DFT results

Within PBEsol+D3(BJ), Ca3MgSe4 (P-43m) is found to have a cell volume V of 251.8 Å³ and a number of atoms in the cell of 8.
orthorhombic Ta10V2O7 (Amm2) was studied in PBE, where its cell volume V (Z = 2) equals 509.6 Å³.
Within r²SCAN+rVV10, orthorhombic LuZnScTe4 (Imma) is found to have a cell volume V (28 atoms) of 856.0 Å³.
Within HSE06, tetragonal Nb5Cu2 (I4/mmm) is found to have a cell volume V (14 atoms) of 229.0 Å³ and a volume per atom of 16.36 Å³.